According to PBEsol+DMFT at 600 K with no U on the anions, paramagnetic, at long wavelengths, SrFeP2O7 in P21/c has a long-wave refractive index by DMFT of 1.71.